Simulation summary

## tetragonal BeO2Zn [I-42d]
AFQMC on cohesion (with the RPA's size correction) results
AFQMC cohesive energy: 4.925 eV per atom
correlation share of E_coh: 31 %

## tetragonal MgN2Zr [I4_1/amd]
AFQMC on cohesion (with the RPA's size correction) results
AFQMC cohesive energy: 5.92 eV per atom
correlation share of E_coh: 40 %